tetragonal Ba3Sb2O7 (space group I4/mmm)
functional: r2SCAN
modulus of elasticity in shear: 55.9 GPa
modulus of elasticity: 144 GPa
Poisson's ratio ν: 0.29
density: 6.46 g/cm^3
bulk modulus under hydrostatic loading: 113 GPa
universal elastic anisotropy index: 0.10